DFT results

Q: What does GGA-PBEsol give for Y₃Sc₅N₈ (R3̄m)?
A: The heat of formation is -1.94 eV per atom.